## Ca2Y3Ni3Si7 (No. 38)
DFT (r2SCAN) results
unit cell volume (30 atoms): 564.0 Å³